Simulation summary

- hexagonal CMo2V (#194): DFT-PBEsol unit cell volume (Z = 2) 102.7 Å³, volume per atom 12.84 Å³
- tetragonal BaO8ThV2 (#119): DFT-r2SCAN unit-cell volume 377.0 Å³, number of atoms in the cell 24
- AgLiAl2Se4 (I-4): MACE-MPA-0 (machine-learned potential) volume of the unit cell 393.9 Å³, number of formula units Z 2, volume per atom 24.62 Å³
- monoclinic Co3Cu7 (#8): SevenNet-l3i5 (machine-learned potential) unit-cell volume 230.4 Å³, number of atoms in the cell 20, volume per atom 11.52 Å³
- orthorhombic IrMnO4 (#65): PET-OMat-S (machine-learned potential) (remark: not the ground state) cell volume 134.0 Å³, number of atoms in the cell 12, volume per atom 11.17 Å³
- monoclinic STe2Ti (#11): r²SCAN+D3(BJ) unit cell volume (8 atoms) 190.0 Å³, volume per atom 23.75 Å³
- Lu4SeS4 (I4/m): DFT-r2SCAN conventional cell volume (18 atoms) 394.9 Å³
- KCe2S4 (Pnma): r²SCAN+rVV10 conventional cell volume (Z = 4) 746.8 Å³, volume per atom 26.67 Å³
- tetragonal O4V2Zn (#88): r²SCAN+U volume of the conventional unit cell (Z = 4) 297.6 Å³
- Gd4Sb3 (I-43d): DFT-r2SCAN unit-cell volume 807.5 Å³, number of formula units Z 4, volume per atom 28.84 Å³
- monoclinic AlAsB5Sb5 (#6): DFT-HSE06 unit-cell volume (Z = 1) 225.5 Å³
- orthorhombic BaCl2EuH2 (#74): DFT-r2SCAN volume of the conventional unit cell (24 atoms) 506.1 Å³, volume per atom 21.09 Å³
- tetragonal BaCu3Sc2 (#139): DFT-r2SCAN unit cell volume (24 atoms) 616.3 Å³, volume per atom 25.68 Å³
- tetragonal AuCu4Y5 (#123): DFT-r2SCAN unit cell volume 212.9 Å³, number of formula units Z 1, volume per atom 21.29 Å³
- tetragonal In3KPt (#129): r²SCAN+rVV10 volume of the unit cell (10 atoms) 327.9 Å³, volume per atom 32.79 Å³
- trigonal AlCoCu (#156): EAM (force field) (remark: doubtful: it relaxed to a cell whose proportions differ from the given one's by over 8%) unit cell volume 39.31 Å³, number of formula units Z 1
- NiSi2 (Fm-3m): PET-MAD-S 1.6 (machine-learned potential) cell volume (12 atoms) 154.8 Å³, volume per atom 12.90 Å³
- BaCoC2O6 (C2/m): PBE+U unit-cell volume 253.6 Å³, number of formula units Z 2, volume per atom 12.68 Å³
- rhombohedral CrNaSe2 (#166): PET-OMat-S (machine-learned potential) volume of the unit cell (hexagonal axes) 253.6 Å³, number of atoms in the cell 12
- monoclinic Mn2TiV6 (#12): MACE-MPA-0 (machine-learned potential) volume of the conventional unit cell (18 atoms) 234.1 Å³
- orthorhombic yttrium ultraphosphate: DFT-r2SCAN cell volume 999.2 Å³, number of formula units Z 4
- monoclinic Pt4S3Se3Te2 (#6): PBE+D3(BJ) unit cell volume (12 atoms) 247.0 Å³, volume per atom 20.58 Å³
- monoclinic CaO6V4 (#11): r²SCAN+U unit cell volume (22 atoms) 230.3 Å³
- CuMg6Ni11O18 (P-1): r²SCAN+U unit cell volume (72 atoms) 662.4 Å³